tetragonal Fe13 Hg1 Pr6 (#140) by DFT-r2SCAN → number of interstitial electrons per formula unit 0.02
orthorhombic rhenium tetraphosphide (ReP4) (#61) by DFT-r2SCAN → B_0 164 GPa
Cu6NbVTe8 (P-42m) by r²SCAN+rVV10 → formation energy from the elements -0.30 eV atom⁻¹
CaZnO2 (Pnma), (001) surface, ending in O over Zn by DFT-r2SCAN → occupied surface-state energy referenced to the valence band top 0.92 eV, mean in-plane tensile surface stress -1.8 N/m